DFT results

## NaPdZn (space group Cmcm)
DFT-r2SCAN results
magnetic moment per formula unit: 0.00 μB

## Nb4Al2C (space group Fd-3m)
DFT-r2SCAN results
magnetic moment per formula unit: 0.00 μB

## Rb₂PdF₅ (space group P4/mmm)
DFT-r2SCAN results
magnetic moment per formula unit: 0.00 μB

## MnTiO₄ (space group P2₁/c)
DFT-HSE06 results
magnetic moment per formula unit: 0.00 μB

## TlBiF₆ (space group R3̄)
r2SCAN+rVV10 results
magnetic moment per formula unit: 0.00 μB

## Ti₄Mn₄N (space group Pmna)
DFT-r2SCAN results
magnetic moment per formula unit: 0.69 μB

## Fe₄Ni (space group Fmmm)
DFT-PBEsol results
magnetic moment per formula unit: 9.53 μB

## Rh₃GaSb (space group Pnma)
DFT-r2SCAN results
magnetic moment per formula unit: 0.00 μB

## Sc₁₂Ni₅Al (space group Immm)
DFT-r2SCAN results
magnetic moment per formula unit: 0.00 μB

## CsBaBi (space group P63/mmc)
r2SCAN+rVV10 results
magnetic moment per formula unit: 0.00 μB

## GaAsO4 (space group P21/c)
r2SCAN+rVV10 results
magnetic moment per formula unit: 0.00 μB

## ecandrewsite (ZnTiO₃)
r2SCAN+U results
magnetic moment per formula unit: 0.00 μB

## CuV₂O₆ (space group P1̄)
rMS-RPBEl results
magnetic moment per formula unit: 1.00 μB

## TlAgMnSnBr₆ (space group R3)
MS0 results
remark: another spin order may be lower
magnetic moment per formula unit: 5.0 μB

## Zr₃Nb₄N₈ (space group R3m)
DFT-r2SCAN results
magnetic moment per formula unit: 0.00 μB

## LaCoGe3 (space group I4mm)
MS2 results
magnetic moment per formula unit: 0.00 μB

## SrPt₂Zn₄ (space group P4₂/mnm)
DFT-r2SCAN results
magnetic moment per formula unit: 0.00 μB

## Lu₂Co₁₅Ru₂ (space group R3̄m)
DFT-r2SCAN results
magnetic moment per formula unit: 28.11 μB

## Na₂SrSnS₄ (space group Fmm2)
r2SCAN+rVV10 results
magnetic moment per formula unit: 0.00 μB

## Zr5Co2 (space group C2/c)
DFT-r2SCAN results
magnetic moment per formula unit: 0.00 μB

## Li2NiF5 (space group P-1)
r2SCAN+U results
magnetic moment per formula unit: 0.00 μB

## La₄Pt₃Si (space group Pmm2)
r2SCAN+rVV10 results
magnetic moment per formula unit: 0.00 μB

## V₃Ir₅C₂ (space group P4/mbm)
DFT-PBE results
magnetic moment per formula unit: 0.00 μB

## Co4PdPt3 (space group I4/mmm)
DFT-PBEsol results
remark: another spin order may be lower
magnetic moment per formula unit: 8.91 μB

## Li2HgGeTe4 (space group I-42m)
r2SCAN+rVV10 results
magnetic moment per formula unit: 0.00 μB

## Y₁₅FeGe₁₆O₅₆ (space group Cm)
DFT-r2SCAN results
remark: the magnetic order is undecided
magnetic moment per formula unit: 5.00 μB

## GdPd2Al3 (space group P6/mmm)
DFT-HSE06 results
remark: other calculations of this phase find no net moment
magnetic moment per formula unit: 7.14 μB

## Mn₃P₂ (space group C2/m)
r2SCAN+rVV10 results
magnetic moment per formula unit: 0.00 μB

## Pb₂RuNbO₆ (space group P4/mbm)
DFT-r2SCAN results
remark: another spin order may be lower
magnetic moment per formula unit: 1.03 μB

## ReMn3Os2 (space group P4/mmm)
DFT-r2SCAN results
magnetic moment per formula unit: 8.2 μB

## AcRuH₃ (space group Pm3̄m)
DFT-PBEsol results
magnetic moment per formula unit: 0.00 μB

## RbNa2In(PO4)2 (space group P-3)
r2SCAN+rVV10 results
magnetic moment per formula unit: 0.00 μB